Simulation summary

Crystal, Symmetry, Method, Colour CIELAB (L*), Colour CIELAB (a*), Colour CIELAB (b*), Colour CIELAB (C*)
Y2Mg3Ni2, Cmmm, DFT (r2SCAN), 84, -1, 3, 3
L21 HoAg2In, -, DFT (r2SCAN), 81, -4, 8, 9
Pd4CuIn3, P4/mmm, DFT (r2SCAN), 80, 6, 13, 15
Y2HfIr4Si3, P-4m2, DFT (r2SCAN), 72, 1, 0.00, 1
Ca2IrZn3Ge4, P-4m2, DFT (r2SCAN), 77, 6, -1, 6
YPd4Al8, I4/mmm, DFT (r2SCAN), 77, 4, 1, 4
La2Pt3GeSi4, P-4m2, DFT (r2SCAN), 77, 1, 4, 4
Sc2InAl5, Amm2, DFT (r2SCAN), 81, 2, -2, 2
ZnGa3, Pm-3m, DFT (r2SCAN), 97, 0.00, 0.00, 0.00
Sc5CAs2, Pbam, DFT (r2SCAN), 62, 7, -10, 12
Ni6IrPt, P4/mmm, DFT (r2SCAN), 87, 0.00, 0.00, 1
TbIrIn, P-62m, DFT (r2SCAN), 74, 4, -4, 6
Mg4Ga3, P63/m, DFT (r2SCAN), 94, 0.00, 0.00, 0.00
BaYPd2As2, P-3m1, DFT (r2SCAN), 73, -7, 19, 20
ZrAsP, Pnma, DFT (r2SCAN), 75, 1, -4, 4
MgRh2Si, Fm-3m, DFT (r2SCAN), 73, 2, -3, 4
Sr2Ni3CuSi2, P3m1, DFT (r2SCAN), 75, 2, 3, 3
Ti2VC3, Immm, DFT (r2SCAN), 75, 1, -5, 5
Y2Au4ZnGa3, P-4m2, DFT (r2SCAN), 77, 7, 7, 9
Sc4As3S, Cmmm, DFT (r2SCAN), 67, -2, -2, 2
BaCu4Si2, I4/mcm, DFT (r2SCAN), 69, -1, -4, 4
Hf4NiCuP2, Pm, DFT (r2SCAN), 70, 2, 0.00, 2
Y3SiSe2, Immm, DFT (r2SCAN), 63, 0.00, 0.00, 0.00
Ba3Pt2Sb4, C2/m, r2SCAN+rVV10, 70, 4, -3, 5
Zr3IrAl3Si2, P-62m, DFT (r2SCAN), 77, 4, 2, 4
Y3Mg2Cu7, R-3m, DFT (r2SCAN), 82, -1, 13, 13
Ru2RhAl3, P4/mmm, DFT (r2SCAN), 67, 3, -3, 4
Mg2Ni4C, I41/amd, DFT (r2SCAN), 78, -1, 11, 11
Zr3Ni7P4, C2/m, DFT (r2SCAN), 76, 1, 3, 3
Rb2Mg5Tl3, I4/mmm, DFT (r2SCAN), 82, 1, -1, 2
ScIr3B4, P63/m, DFT (r2SCAN), 77, -2, 3, 4
VNi2Pd, I4/mmm, DFT (r2SCAN), 87, 0.00, -2, 2